DFT results

Compound; Space group; System; Theory; Remark; Result
Ag6Ca3SrGe2; R3m; -; r2SCAN; -; density of states within about 0.4 eV of the Fermi level 0.419 states/eV per atom
AlCuCr; P4/nmm; Zn dopant on an Al site, substituted fraction x = 1/8; HISS; -; density of states within about 0.4 eV of the Fermi level 0.197 states/eV per atom
Pt2Mo2Se5Te3; P3m1; -; LDA; -; density of states within about 0.4 eV of the Fermi level 0.603 states/eV per atom
Zr2VCo3; R-3m; neutral Zr vacancy, 24-atom cell; HSE06; -; density of states within about 0.4 eV of the Fermi level 0.540 states/eV per atom
RhAuSn2; P-3m1; Ru substituting for Rh, 1 in 9; r2SCAN+rVV10; -; density of states within about 0.4 eV of the Fermi level 0.441 states/eV per atom
NiIr3Sc4; I4/mmm; -; PBEsol; -; density of states within about 0.4 eV of the Fermi level 0.431 states/eV per atom
SnSiC2; R3m; Al dopant on a Sn site, substituted fraction x = 1/7; r2SCAN+D3(BJ); -; density of states within about 0.4 eV of the Fermi level 0.104 states/eV per atom
Zr2MoN; C2/m; -; WC; -; density of states within about 0.4 eV of the Fermi level 0.730 states/eV per atom
In3Zn3La3EuCa2; Imm2; -; HSE12s; -; "density of states within about 0.4 eV of the Fermi level 0.481 states/eV per atom; spin polarisation near the Fermi level 6.10 %; largest spin moment on one atom 7.057 μB; energy of mixing from CaLaZnIn and EuLaZnIn in the F-43m structure 2.109 meV/atom"
SrPdRhGe2; I-4m2; -; LDA; -; density of states within about 0.4 eV of the Fermi level 0.619 states/eV per atom
Ga2CuMg6; P-62m; neutral Mg monovacancy (13-fold site), 27-atom simulation cell; r2SCAN; -; density of states within about 0.4 eV of the Fermi level 0.332 states/eV per atom
Sn4S6SeTe; P3m1; -; HSE06+D3(BJ); doubtful; density of states within about 0.4 eV of the Fermi level 0.083 states/eV per atom